Simulation summary

Within r²SCAN, Ru2CuAl3 (space group P4/mmm) is found to have a cell volume V (6 atoms) of 79.12 Å³.
Within GGA-PBEsol, Rh2PtCu3 (space group Amm2) is found to have a volume of the unit cell of 153.7 Å³ and a number of formula units Z of 2.
Co2NF (space group P-4m2) was studied in GGA-PBEsol, where its unit cell volume equals 39.97 Å³ and its number of atoms in the cell equals 4.
PrCo3Ni2 (space group P6/mmm) was studied in r²SCAN, where its cell volume (6 atoms) equals 85.80 Å³.
MgZrPdHg (space group F-43m) was studied in WC, where its cell volume V equals 297.5 Å³ and its number of atoms in the cell equals 16.
Np2Ru3Si (space group R-3m) was studied in r²SCAN, where its unit-cell volume (hexagonal axes, 18 atoms) equals 306.4 Å³ and its volume per atom equals 17.02 Å³.
BaO10 (space group P4/mmm) was studied in r2SCAN+D3(BJ), where its unit cell volume equals 188.9 Å³ and its number of atoms in the cell equals 11.
Ca7AgCu6O12Cl4 (space group Amm2) was studied in r2SCAN+rVV10, where its cell volume V equals 805.8 Å³ and its number of atoms in the cell equals 60.
GeSiC2 (space group R3m) was studied in PET-MAD-S 1.6+D3(BJ) (machine-learned potential), where its cell volume (hexagonal axes) equals 132.3 Å³ and its number of formula units Z equals 3.
Within LDA, TiAgPt2 (space group P-6m2) is found to have a cell volume (4 atoms) of 60.17 Å³.
Ba2NiCu (space group R3m) was studied in GGA-PBEsol, where its unit-cell volume (hexagonal axes, Z = 3) equals 385.2 Å³.
Within r²SCAN, Mg15WSi16O48 (space group Cm) is found to have a cell volume V (Z = 2) of 1360 Å³.
TiW2TaSi4 (space group Pmm2) was studied in vdW-DF2, where its unit cell volume (Z = 1) equals 130.4 Å³.
Within r²SCAN, LuSc3H4O4Se4 (space group Cm) is found to have a unit-cell volume (Z = 2) of 472.3 Å³.
Within PET-OMat-S (machine-learned potential), TaW4 (space group Fmmm) is found to have a volume of the unit cell of 330.2 Å³, a number of atoms in the cell of 20 and a volume per atom of 16.51 Å³.
MnFeNiO4 (space group Imma) was studied in GGA-PBEsol, where its volume of the unit cell (28 atoms) equals 275.8 Å³.
C4H7BrClNS2 (space group Cc) was studied in r2SCAN+D3(BJ), where its unit-cell volume (Z = 4) equals 820.8 Å³.
Ca2CdCuGa6 (space group C222) was studied in r²SCAN, where its unit cell volume equals 389.6 Å³ and its number of atoms in the cell equals 20.
Within r2SCAN+U, Ca4MnTiO8 (space group Cmmm) is found to have a cell volume V (28 atoms) of 334.0 Å³.
Yb2FeP2 (space group Ibam) was studied in r²SCAN, where its unit cell volume equals 400.0 Å³, its number of formula units Z equals 4 and its volume per atom equals 20.00 Å³.
isoferroplatinum (FePt3) was studied in LDA (remark: not the ground state), where its cell volume equals 55.86 Å³, its number of atoms in the cell equals 4 and its volume per atom equals 13.96 Å³.
Within GGA-PBE, rhombohedral PZO (space group R3m) is found to have a cell volume V (hexagonal axes) of 225.9 Å³ and a number of atoms in the cell of 15.
Within GGA-PBEsol, Ti3CrMo2N6 (space group P-6) is found to have a unit-cell volume of 119.8 Å³ and a number of formula units Z of 1.
Within MACE-MPA-0+D3(BJ) (machine-learned potential), In2Ga2SSe3 (space group P3m1) is found to have a unit cell volume of 213.6 Å³, a number of formula units Z of 1 and a volume per atom of 26.70 Å³.